{"formula": "C11H10Cl2N2NiO", "sg": "P-1, No. 2", "xc": "r²SCAN+rVV10", "me* (DOS) [m_0]": 7.0, "300 K effective density of conduction-band states NC [cm^-3]": 4.6e+20, "splitting between the lowest CB and the next like-spin CB [eV]": 0.12, "absolute energy difference between the majority- and minority-spin conduction band edges [eV]": 0.53, "hole eff. mass [m_0]": 3.7, "density of states effective mass of holes [m_0]": 2.4}
{"formula": "C24H32CdN4O14S2", "sg": "P-1", "xc": "r²SCAN+rVV10", "me* (DOS) [m_0]": 11, "300 K effective density of conduction-band states NC [cm^-3]": 9.4e+20, "E_CB2 − E_CB1 [eV]": 0.07, "density of states effective mass of holes [m_0]": 19, "effective density of states in the valence band at room temperature [cm^-3]": 2e+21, "splitting of the top two valence bands [eV]": 0.56}
{"formula": "BiGaHfO5", "sg": "C2/c, No. 15", "xc": "r2SCAN", "me* (DOS) [m_0]": 1.9, "300 K effective density of conduction-band states NC [cm^-3]": 6.7e+19, "E_CB2 − E_CB1 [eV]": 1.20, "hole eff. mass [m_0]": 1.0, "density of states effective mass of holes [m_0]": 1.2, "effective density of states in the valence band at room temperature [cm^-3]": 3.2e+19}
{"formula": "RbAgCu2I4", "sg": "I222, No. 23", "xc": "r²SCAN+rVV10", "me* (DOS) [m_0]": 0.43, "300 K effective density of conduction-band states NC [cm^-3]": 7e+18, "E_CB2 − E_CB1 [eV]": 0.73, "hole eff. mass [m_0]": 1.5, "density of states effective mass of holes [m_0]": 1.5, "effective density of states in the valence band at room temperature [cm^-3]": 4.7e+19}
{"formula": "MgMnO2", "sg": "Fd-3m", "xc": "r²SCAN+U", "me* (DOS) [m_0]": 0.34, "300 K effective density of conduction-band states NC [cm^-3]": 5e+18, "splitting between the lowest CB and the next like-spin CB [eV]": 1.11, "hole eff. mass [m_0]": 2.5, "density of states effective mass of holes [m_0]": 4.2, "effective density of states in the valence band at room temperature [cm^-3]": 2.2e+20}